{"compound": "FeTi15S32", "space_group": "C2", "method": "r²SCAN", "shear modulus [GPa]": 32, "Young's modulus [GPa]": 79}
{"compound": "Sc6IrAg5 intermetallic", "space_group": "Immm", "method": "r²SCAN", "permittivity at 633 nm (ε1)": -2.9, "permittivity at 633 nm (ε2)": 8.5}
{"compound": "AgCuIn2Se4 (silver copper indium selenide)", "space_group": "I-42m", "system": "at 300 K", "method": "r2SCAN+rVV10", "lattice thermal conductivity (a) [W/(m K)]": 2.0, "lattice thermal conductivity (b) [W/(m K)]": 2.0, "lattice thermal conductivity (c) [W/(m K)]": 1.6}
{"compound": "Ti3Mg2 intermetallic", "space_group": "R-3m", "system": "-2.4% biaxial strain in the (0001) plane, other dimensions held", "method": "r²SCAN", "net moment [μB/atom]": 0.42}
{"compound": "Y8Ru3Pt21 intermetallic", "space_group": "Fm-3m", "method": "r²SCAN", "density [g/cm³]": 15.49, "energy above competing phases [meV/atom]": 92, "cohesive energy [eV/atom]": 6.26, "states at Fermi level [per eV per atom]": 0.55}
{"compound": "V4MoFe3 intermetallic", "space_group": "Pmmm", "method": "r²SCAN", "magnetisation [T]": 0.25, "spin polarisation at Fermi level [%]": 21}
{"compound": "Tm3Ni2Hg2", "space_group": "Cmmm", "method": "Meep, on r2SCAN+rVV10", "wire-grid extinction ratio at 365 nm [dB]": 25.3, "wire-grid transmittance at 365 nm [%]": 66}
{"compound": "ZrFeAl", "space_group": "Imma", "method": "r²SCAN", "site moments (Zr) [μB]": -0.54, "site moments (Fe) [μB]": 2.45, "site moments (Al) [μB]": -0.04}